With r²SCAN, we obtain for the (001) surface of SrCu3O4 (Cmmm) (remark: may be polar) a surface energy of 0.94 J/m².
With r2SCAN+rVV10, we obtain for AuInS2 (Ibam) a bulk over shear modulus of 2.20, a longitudinal sound speed of 2.69 km/s, a transverse sound speed of 1.43 km/s, a mean sound speed of 1.60 km/s, a Debye temperature of 165 K and a minimum lattice thermal conductivity of 0.37 W/(m K).
With r²SCAN, we obtain for Ta4FeRh (P4/mcc) a nearest neighbours (Fe–Fe) of 2.54 Å, a nearest neighbours (Rh–Rh) of 2.54 Å and a nearest neighbours (Ta–Fe) of 2.61 Å.
Calculations on WRu2Pt4 (C2/m) with r²SCAN yield a mean Bader charge (W) of 1.19 e, a mean Bader charge (Ru) of 0.10 e and a mean Bader charge (Pt) of -0.35 e.
Calculations on InGa2Al3Sb6 (P3m1) (at 3 GPa) with r²SCAN yield a volume of 28.7 Å³ per atom.
Calculations on ZrS2 (R-3m) with r2SCAN+rVV10 yield an electron density of states mass of 1.5 m_e, an effective density of conduction states at 300 K of 4.4e+19 per cm³, a distance to the next conduction band of 2.31 eV, a hole mass of 0.89 m_e, a hole density of states mass of 3.1 m_e and an effective density of valence states at 300 K of 1.4e+20 per cm³.
With r2SCAN, for the best-conducting or the mean polarisation, we obtain for ScRu6P4 (P-6m2) (wavelength: 633, thickness: 10) (remark: above a zero of ε1 at 0.79 eV that is too damped to count) an energy of the lowest plasmon for the best-conducting or the mean polarisation of 9.66 eV.
With HSE06, we obtain for the (110) surface of CdZnO2 (Pna21) (ending in ZnO over ZnO, from the bulk band edges) a surface electron affinity of 5.55 eV.
Calculations on AgMg2GeSe4 (I-42m) with HSE06 yield a computed band gap of 0.00 eV.
Calculations on SrZrTeO6 (P312) with PBEsol yield an elastic Debye temperature of 391.8 K.
With r²SCAN, we obtain for Y2WC2 (P42/mnm) a unscreened plasma energy of free electrons of 2.32 eV, a least unscreened plasma energy over polarisations of 1.99 eV, a lowest plasmon of 16.94 eV, a sunlight absorbed by an opaque piece of 53 %, a daylight through a 10 nm film of 37 % and a width of hyperbolic range of 0.00 eV.
Calculations on the Vac_{Al}-Y_{Al} complex in alpha-Al2O3 with HSE06 (remark: Y_Al–v_Al(+2) can rearrange into a lower defect; the host may rearrange around Y_Al–v_Al(+2); Y_Al–v_Al can rearrange into a lower defect; another spin is within 0.1 eV) yield a net spin moment (charge +2) of 1 μB.
Calculations on In4GaAs5 (I-4) with PBEsol yield a volume of 27.0 Å³ per atom.
With r2SCAN+rVV10, we obtain for GaCrSe3 (Cmc21) a mean on site force constant (Ga) of 165 N/m, a mean on site force constant (Cr) of 160 N/m and a mean on site force constant (Se) of 135 N/m.
Calculations on a (30-31)-oriented surface of BaPd3Zn2 (P6/mmm) with r²SCAN yield a surface energy of 1.11 J/m².
Calculations on I-Cu2MoS4 (I-42m) (at 600 K) with r2SCAN+rVV10 yield a lattice thermal conductivity of 3.2 W/(m K), an isotopically pure lattice thermal conductivity of 3.3 W/(m K), a lattice thermal conductivity in 100 nm grains of 2.6 W/(m K), a lattice thermal diffusivity of 1.7 mm²/s, an isochoric heat capacity of 1.93 MJ/(m³ K) and a heat capacity weighted anharmonic linewidth percent of frequency of 3.5.